Calculated properties

PBEsol+DMFT gives a neutral Fe-on-Ta antisite in TaMoFe4 [F-43m] (24-atom cell) a max. long-lived d moment (PM state) of 1.128 Bohr magnetons and a largest equal-time local magnetic moment of any d shell of 2.119 Bohr magnetons.
PBEsol+DMFT predicts that IrRuBaAs2 [I-4m2] has a max. long-lived d moment (PM state) of 0.046 Bohr magnetons, a largest equal-time local magnetic moment of any d shell of 1.456 Bohr magnetons and a ratio of the quasiparticle effective mass to the band mass of 1.043.
PBEsol+DMFT predicts that Cr2LaSi2 [I4/mmm] has a max. long-lived d moment (PM state) of 2.352 Bohr magnetons and a largest equal-time local magnetic moment of any d shell of 2.980 Bohr magnetons.
PBEsol+DMFT predicts that Al3AuNi4 [P4/mmm] has a max. long-lived d moment (PM state) of 0.065 Bohr magnetons, a largest equal-time local magnetic moment of any d shell of 0.946 Bohr magnetons and a ratio of the quasiparticle effective mass to the band mass of 1.234.